Calculated properties

Formula & Space group & Theory & Result \\
\hline
orthorhombic Al4GeS7 & Pmn21 & r2SCAN & electronic contribution to the dielectric constant 4.64; lowest zone-center optical phonon frequency 26 1/cm; top of the phonon spectrum at Γ with the LO–TO correction applied 553 1/cm; mean infrared-active phonon frequency 110 1/cm \\
tetragonal GaInAg2S4 & I-4 & r2SCAN & electronic contribution to the dielectric constant 6.40; ionic dielectric constant 2.98; real part of the refractive index 2.53; Δn 0.031; R (below Eg) 0.188; αe 28.3 Å³ per formula unit \\
Rb2ThMo3O12 & C2/c & HSE06 & electronic contribution to the dielectric constant 3.19; real part of the refractive index 1.79; Δn 0.087; R (below Eg) 0.080; αe 30.0 Å³ per formula unit \\
tetragonal AgBSe2 & I-42d & r2SCANh & electronic contribution to the dielectric constant 7.55; lowest zone-center optical phonon frequency 30 1/cm; top of the phonon spectrum at Γ with the LO–TO correction applied 611 1/cm \\